Computed values

[r2SCAN meta-GGA] Ca2CePuN4 (P2/m): net magnetic moment per formula unit = 4.0 μB
[r2SCAN meta-GGA] SrIr2O6 (P-31m) (remark: the magnetic order is undecided): net magnetic moment per formula unit = 0.00 μB
[PBEsol+SOC] LaNiO6Cl (P312) (remark: not the ground state): net magnetic moment per formula unit = 2.00 μB
[r2SCAN meta-GGA] Rh2TiAl (Fm-3m): net magnetic moment per formula unit = 0.00 μB
[r2SCAN meta-GGA] MnCo3PbSn3 (R3) (remark: another spin order may be lower): net magnetic moment per formula unit = 5.83 μB
[r2SCAN meta-GGA] RbFe4S5 (C2/m): net magnetic moment per formula unit = 0.00 μB
[r2SCAN meta-GGA] SrHfSnS5 (Cmc21): net magnetic moment per formula unit = 0.00 μB
[r2SCAN+U] RbK2Mn2F7 (I4/mmm): net magnetic moment per formula unit = 0.00 μB
[optB86b-vdW+SOC] MnAu2Sn (Fm-3m): net magnetic moment per formula unit = 4.15 μB
[DFT (PBEsol)] wolframite-type iron vanadate (P2/c) (remark: other calculations of this phase find no net moment): net magnetic moment per formula unit = 4.83 μB
[DFT (PBEsol)] Ru2Co3 (C2/m) (remark: another spin order may be lower): net magnetic moment per formula unit = 4.31 μB
[r2SCAN meta-GGA] Cd2(AsO4)F (C2/c): net magnetic moment per formula unit = 0.00 μB